DFT results

- FePd6Ni2 (Fmmm), -1.2% biaxial strain in the (001) plane: DFT (PBEsol) longest distance from Pd to its first shell of neighbours 2.788 Å, strain normal to the (001) plane 1.460 %
- MnP-type PdSi (Pnma), -3.6% uniaxial strain along [001]: r2SCAN meta-GGA longest distance from Pd to its first shell of neighbours 2.874 Å, mean transverse strain 1.535 %